Simulation summary

tetragonal MgSnBi2 (space group P4/mmm, tetragonal) / MS-B86bl / unit cell volume (4 atoms): 111.1 Å³
orthorhombic YAm2O6 (space group Immm, orthorhombic) / DFT (r2SCAN) / unit cell volume: 228.6 Å³ / number of atoms in the cell: 18 / volume per atom: 12.70 Å³
tetragonal LaMnSi3 (space group I4mm, tetragonal) / DFT (r2SCAN) / unit cell volume (Z = 2): 180.3 Å³
monoclinic K2NaNpO4 (space group P2/m, monoclinic) / r2SCAN+U / unit cell volume (8 atoms): 127.8 Å³
monoclinic KAuTeSe2 (space group C2/c, monoclinic) / PET-OMat-S+D3(BJ) (machine-learned potential) / unit cell volume: 571.8 Å³ / number of formula units Z: 4
orthorhombic Mg2Zn2S3Se (space group Pmm2, orthorhombic) / DFT (PBEsol) / unit cell volume: 173.1 Å³ / number of formula units Z: 1
Cd5BeS5Te (space group P3m1) / hybrid DFT (HSE06) / unit cell volume: 301.9 Å³ / number of atoms in the cell: 12
orthorhombic HfCr2N (space group Immm, orthorhombic) / DFT (r2SCAN) / unit cell volume (Z = 4): 215.8 Å³
trigonal Sr2MgSn6 (space group P-3m1, trigonal) / DFT (r2SCAN) / unit cell volume: 260.6 Å³ / number of formula units Z: 1
cubic Ba2CeRuO6 (space group Fm-3m, cubic) / hybrid DFT (HSE06) / unit cell volume: 589.1 Å³ / number of atoms in the cell: 40
orthorhombic TaIrB3 (space group Cmcm, orthorhombic) / DFT (r2SCAN) / unit cell volume (Z = 4): 190.6 Å³ / volume per atom: 9.530 Å³
rhombohedral LiGeNO (space group R3m, rhombohedral) / DFT (PBEsol) / unit cell volume (hexagonal axes, Z = 3): 128.7 Å³ / volume per atom: 10.73 Å³
rock-salt NaCl / DFT (PBE) / unit cell volume: 184.5 Å³ / number of formula units Z: 4 / volume per atom: 23.07 Å³
Pb2TmSbO6 (space group C2/c) / DFT (r2SCAN) / unit cell volume: 565.2 Å³ / number of formula units Z: 4 / volume per atom: 14.13 Å³
Zn4SiGeO8 (space group F-43m) / DFT (PBEsol) / unit cell volume: 562.4 Å³ / number of formula units Z: 4 / volume per atom: 10.04 Å³
trigonal Co2CdGe2 (space group P-3m1, trigonal) / HISS / unit cell volume (5 atoms): 71.33 Å³